Q: What does r2SCAN give for Pa₂ZnAl₃ (P6₃/mmc)?
A: The energy above hull (E_hull) is 0.0 meV atom⁻¹, the cohesive energy is 4.47 eV per atom, the DOS at EF is 0.82 per eV per atom, the unenhanced Sommerfeld coefficient γ is 11.64 mJ/(mol K²), the crystal density is 8.72 g/cm^3 and the formation energy per atom including spin-orbit coupling is -0.304 eV per atom.